antifluorite K₂Te, wavelength: 850, thickness: 1500, diameter: 20, bias: 2, gap: HSE06, bands: hse06 by HSE06, with r²SCAN's spin-orbit correction → theoretical band gap energy E_g of the photodiode material 2.79 eV